Calculated properties

optB88-vdW predicts that a TlBaAs(112̄0) slab (space group P3m1, #156) (thickness t = 9.2 Å) has a surface ionization energy of 3.73 eV.
r2SCAN predicts that SnIn₃ (space group Pm3̄m, #221) has a root-mean-square Fermi velocity of 14.39 10⁵ m/s, a plasma frequency along a of 9.93 eV, a plasma frequency along b of 9.93 eV and a plasma frequency along c of 9.93 eV.
r2SCAN+U predicts that CuAgF₅ (space group P1̄, #2) has an electrons per atom (filled shells, Ag 4d) of 9.0, a band centre from the valence band top (filled shells, Ag 4d) of -3.36 eV, an electrons per atom (filled shells, Cu 3d) of 9.0, a band centre from the valence band top (filled shells, Cu 3d) of -3.23 eV, an electrons per atom (filled shells, F 2p) of 5.6 and a band centre from the valence band top (filled shells, F 2p) of -2.94 eV.
r2SCAN gives Ru₂MgSi₂ (space group I4/mmm, #139) a bulk modulus of 159 GPa.